Computed values

Formula  Symmetry  Theory  Remark  Result
Pb<sub>2</sub>CPNIBr  Pm  MACE-MPA-0 (machine-learned potential)  -  volume of the unit cell (14 atoms) 426.9 Å³
KNaCu2Te2  P-3m1  DFT (r2SCAN)  -  unit cell volume 156.9 Å³; number of formula units Z 1; volume per atom 26.15 Å³
WPtRu  P4/nmm  GAM  -  unit cell volume (Z = 2) 90.17 Å³
Bi23CmSe30S6  Cm  r²SCAN+rVV10  -  cell volume V 3574 Å³; number of atoms in the cell 120
BiSF  P3m1  HSE06+D3  doubtful: it relaxed to a cell whose proportions differ from the given one's by over 8%  volume of the unit cell 64.51 Å³; number of formula units Z 1
TiWCN  P4/mmm  DFT-PBE  -  unit-cell volume (Z = 1) 40.35 Å³; volume per atom 10.09 Å³
lead titanate (PbTiO<sub>3</sub>)  P2<sub>1</sub>/m  DFT (r2SCAN)  -  cell volume V (10 atoms) 152.8 Å³; volume per atom 15.28 Å³
Ca<sub>2</sub>Ag<sub>3</sub>Au<sub>3</sub>Ga<sub>4</sub>  Imm2  hybrid DFT (HSE06)  -  unit cell volume 475.7 Å³; number of formula units Z 2
NiPtCuAl  Pmmm  SevenNet-l3i5 (machine-learned potential)  -  cell volume V (Z = 1) 52.07 Å³
Mg<sub>2</sub>SnZnO<sub>4</sub>  I4mm  DFT (r2SCAN)  -  unit-cell volume (16 atoms) 185.3 Å³
hcp iron  -  DFT (r2SCAN)  doubtful  unit cell volume (2 atoms) 19.75 Å³; volume per atom 9.874 Å³
niobium pentoxide (Nb<sub>2</sub>O<sub>5</sub>)  Cmcm  SevenNet-0 (machine-learned potential)  -  conventional cell volume 419.8 Å³; number of formula units Z 4
C14 TiCr<sub>2</sub>  P6<sub>3</sub>/mmc  DFT (r2SCAN)  -  unit cell volume 159.0 Å³; number of formula units Z 4; volume per atom 13.25 Å³
TiNiRhPd  Pmmm  DFT (r2SCAN)  -  unit cell volume (4 atoms) 53.72 Å³
HgZn<sub>3</sub>Si<sub>4</sub>As<sub>8</sub>  P222<sub>1</sub>  DFT (r2SCAN)  -  volume of the unit cell (32 atoms) 707.2 Å³; volume per atom 22.10 Å³
YTiO<sub>2</sub>N  P2<sub>1</sub>2<sub>1</sub>2<sub>1</sub>  DFT (r2SCAN)  -  unit cell volume 228.8 Å³; number of atoms in the cell 20; volume per atom 11.44 Å³
SnCdSeTe  P4/mmm  DFT-PBE  -  unit cell volume 112.8 Å³; number of formula units Z 1
Bi3IrRh2Zr3  Imm2, no. 44  r²SCAN+D4  -  conventional cell volume (18 atoms) 393.8 Å³
TaCu<sub>3</sub>Zn<sub>2</sub>  P4/mmm  HISS  -  volume of the unit cell 81.25 Å³; number of atoms in the cell 6
orthorhombic PrNiO<sub>3</sub>  -  PBE+U  -  unit cell volume 233.2 Å³; number of atoms in the cell 20
Li2InPb  Fm-3m  DFT (r2SCAN)  -  unit cell volume (Z = 4) 327.8 Å³; volume per atom 20.49 Å³
Cu2TeSe3  Cc  hybrid DFT (HSE06)  -  conventional cell volume 568.6 Å³; number of formula units Z 4; volume per atom 23.69 Å³
KGaTe<sub>2</sub>  I-42d  r²SCANh  -  unit cell volume 580.5 Å³; number of atoms in the cell 16
HfZr<sub>2</sub>AlC<sub>4</sub>  Pmmm  DFT-PBEsol  -  volume of the conventional unit cell (Z = 1) 96.20 Å³; volume per atom 12.02 Å³